| compound | symmetry | case | theory | remark | result |
|---|---|---|---|---|---|
| MoSTe | R3m, #160 | T = 300 K | r²SCAN+rVV10 | - | frequency at which the normalised accumulated lattice thermal conductivity reaches 50% 69 1/cm; frequency at which the normalised accumulated lattice thermal conductivity reaches 90% 115 1/cm |
| Ag2Pd3Y2 | C2/m, #12 | - | r2SCAN meta-GGA | - | Fermi-level DOS projected onto Y 4d orbitals (per eV per Y atom) 0.58; Fermi-level DOS projected onto Pd 4d orbitals (per eV per Pd atom) 0.10; Fermi-level DOS projected onto Ag 4d orbitals (per eV per Ag atom) 0.026 |
| Ni5S2Sn | I4/mmm, #139 | - | r²SCAN+rVV10 | - | plasma energy 3.09 eV; √⟨v_F²⟩ 3.77 ×10⁵ m/s; λ × ρ_0 20.1 ×10⁻¹⁶ Ω m²; minimum plasma energy ħω_p 0.73 eV; ω_p,max 3.75 eV; ρ_0λ along the best axis 13.7 ×10⁻¹⁶ Ω m² |
| spinel Ga2O4Zn | - | - | PBE0 | - | computed electronic band gap 5.10 eV |
| Al5As2Sb3 | R3m, #160 | - | rMS-RPBEl | - | m_h* (harmonic average over directions) 0.239 m0 |
| MoSiP3O11 | R-3c | at 300 K | r²SCAN+U | - | lattice thermal conductivity κ_L of an individual 100 nm crystallite along the a axis 2.6 W/m-K; lattice thermal conductivity along the b axis within a single 100 nm grain 2.6 W/m-K; intragrain lattice thermal conductivity along c for a grain size of 100 nm 3.0 W/m-K |
| Pr2Ta2O7Cl2 | C2/m | at 600 K | r2SCAN meta-GGA | - | lattice thermal conductivity κ_L of an individual 100 nm crystallite along the a axis 1.9 W/m-K; lattice thermal conductivity along the b axis within a single 100 nm grain 4.9 W/m-K; intragrain lattice thermal conductivity along c for a grain size of 100 nm 1.9 W/m-K |
| Sc3Se | I-4, #82 | - | r2SCAN meta-GGA | - | Curie temperature T_C 50 K; molecular-field ordering temperature 83 K; Θ_CW 83 K; width of the magnon spectrum 231 meV |
| TiAuZn2 | - | (110) film, about 9 Å thick | HSEsol | - | E_vac − E_F 4.65 eV |
| C2H9GeNO | Pnma, #62 | - | r²SCAN+rVV10 | - | ratio of bulk to shear moduli (K/G) 1.74; P-wave velocity V_P 2.93 km/s; S-wave velocity V_S 1.67 km/s; v_m 1.86 km/s; Debye temperature 263 K; lower limit of lattice thermal conductivity 0.79 W/m-K |
| wurtzite-derived N2SiZn | - | under biaxial strain of -0.5% in the (001) plane | DFT (PBEsol) | without LO-TO splitting | highest optical phonon frequency at Γ 926 1/cm |
| BaAg2BSe4 | I-42m | - | r2SCAN meta-GGA | - | principal component of the electric field gradient at the boron site 0.21 ×10²¹ V/m²; asymmetry parameter of the electric field gradient at B 0.00; magnitude of C_Q(B) 0.207 MHz; highest ν_NQR(B) 0.104 MHz; principal component of the electric field gradient at the selenium site -25.8 ×10²¹ V/m²; asymmetry parameter of the electric field gradient at Se 0.21 |
| Cl6HfNaRb | P-31c, #163 | - | r²SCAN+rVV10 | - | m_e* 14.00 m0 |
| BaLaMgSbO6 | Pc | - | DFT (PBEsol) | - | shallow-donor binding energy in the hydrogenic effective-mass approximation 26.05 meV; hydrogenic donor radius 13.6 Å; ε_static (point-charge screening) 20.1 |
| Hf2CrCo3 | R-3m | - | r2SCAN meta-GGA | - | average spin moment per Cr atom including induced moments 2.08 μB; average spin moment per Co atom including induced moments 1.07 μB |
| C9H10N4O4 | P-1, #2 | - | r²SCAN+rVV10 | - | number of electrons in occupied 2p states per N atom 2.6; normalized first moment of the occupied N 2p projected density of states about the VBM -6.25 eV |
| Au6Ca2Ge | P-3m1, #164 | - | r2SCAN meta-GGA | - | N(E_F) 0.32 per eV per atom |
| R-3m KNdTe2(0001) on P-6m2 InSe(0001) | - | - | r²SCAN+rVV10 with HSE06 band edges | 4f levels left out | VBO (KNdTe2 − InSe) 1.52 eV; CBO (KNdTe2 − InSe) 2.01 eV |
| CaHAsO4·H2O | Pbcn, #60 | Va_O defect | HSE06 hybrid DFT | further charges may be stable | trap level E_t − E_v (+2/0) 3.39 eV; trap depth E_c − E_t (+2/0) 2.88 eV |
| BiO6Pb2Sc | Fm-3m, #225 | - | r2SCAN meta-GGA | - | V/N 14.2 Å³/atom |
| CsRbAuH3 | P63/mmc | - | r2SCAN meta-GGA | - | electron effective mass for density of states calculations 1.6 m0; conduction band effective density of states N_c at 300 K 4.9e+19 cm^-3; splitting between the lowest and second-lowest conduction bands 0.15 eV; effective hole mass 1.2 m0; effective hole mass for density of states calculations 1.7 m0; hole effective density of states (Nv) at 300 K 5.7e+19 cm^-3 |
| Ca2ZnSnO5 | Cmc21 | at 600 K | r2SCAN meta-GGA | - | cutoff frequency for 50% of the phonon heat transport in 100 nm grains 104 1/cm; cutoff frequency for 90% of the phonon heat transport in 100 nm grains 274 1/cm |
| O7SbTm3 | Cmcm, #63 | - | HSE06 hybrid DFT | 4f levels left out | computed smallest direct band-gap energy E_g,dir 5.09 eV; computed band gap with SOC 4.78 eV; computed E_g^dir (with SOC) 5.09 eV |
| I4/mmm Bi2O2Te(112) on P212121 BaSiO3(001) | - | - | r²SCAN+rVV10 with HSE06 band edges | - | VBO (Bi2O2Te − BaSiO3) 3.26 eV |